Formula  Symmetry  Method  Unit cell volume (Z = 1) [Å³]
BaTiAs2O8  P-3, #147  r2SCAN meta-GGA  172.7